Simulation summary

crystal  symmetry  method  remark  mean electron mass [m_e]
Sn3SiO8  C222  DFT-r2SCAN  -  0.28
SrNb2V2O11  R-3m  DFT-r2SCAN  -  1.20
Rb₃LiNp₂S₆  C2/m  r²SCAN+rVV10  -  11.00
Y₃MnO₆  Cmc2₁  r²SCAN+U  -  30.00
Ga₄SiSe₇  Pc  r²SCAN+rVV10  -  0.31
Pb2SiS4  Ama2  TM  -  0.94
Ca2LaNaSe4  Cmmm  DFT-r2SCAN  doubtful  0.48
Ba₂Bi₂O₂TeS₂  C2/m  DFT-r2SCAN  -  0.37